DFT results

TaN(11-20) (P-62m) on top of rhombohedral NaScO<sub>2</sub>(10-14); r²SCAN+rVV10; shortest distance across the interface 2.00 Å
LiSi<sub>2</sub>N<sub>3</sub> (space group Cmc2<sub>1</sub>), point defect O<sub>N</sub>, Wyckoff position 4a (0, 0.23, 0.57); HSE06; E(+/−) - E<sub>VBM</sub> 4.80 eV; E<sub>CBM</sub> - E(+/−) 1.71 eV; E(−/2−) - E<sub>VBM</sub> 5.73 eV; E<sub>CBM</sub> - E(−/2−) 0.78 eV; E(2−/3−) - E<sub>VBM</sub> 5.90 eV; E<sub>CBM</sub> - E(2−/3−) 0.60 eV
LiPdIn2 (space group Fm-3m); r²SCAN; electron-phonon coupling parameter λ<sub>ep</sub> 0.40; partial λ of the lowest three phonon branches relative to λ<sub>tot</sub> 58 %; SC transition temperature (Tc) 0.16 K; anisotropic superconducting transition temperature 0.19 K; superconducting transition temperature from the McMillan formula 0.19 K; Allen–Dynes T<sub>c</sub> 0.19 K
Nb5Mo4 (space group I4/mmm); r²SCAN; optical reflectivity R at 450 nm 61 %; optical reflectivity R at 550 nm 58 %; optical reflectivity R at 633 nm 59 %; optical reflectivity R at 650 nm 60 %
Er<sub>3</sub>NiGaS<sub>7</sub> (space group P6<sub>3</sub>); r²SCAN; F<sub>vib</sub>(50 K) 36 meV per atom; F<sub>vib</sub>(100 K) 33 meV per atom; F<sub>vib</sub>(200 K) 16 meV per atom; F<sub>vib</sub>(298 K) -11 meV per atom; F<sub>vib</sub>(600 K) -136 meV per atom; F<sub>vib</sub>(1000 K) -361 meV per atom
Ba<sub>3</sub>Gd<sub>2</sub>O<sub>7</sub>(001) surface (space group I4/mmm), O termination above Ba; r²SCAN; sphere-integrated magnetisation of the outermost gadolinium atoms 6.61 Bohr magnetons; sphere-integrated magnetisation of the outermost oxygen atoms 0.34 Bohr magnetons
Ba<sub>5</sub>SrAu<sub>3</sub> (space group P2/m); r²SCAN; computed energy gap 0.0 eV
In4BSb5 (space group Imm2), +1% biaxial strain in the (001) plane, other dimensions held; LDA; computed energy gap 0.0 eV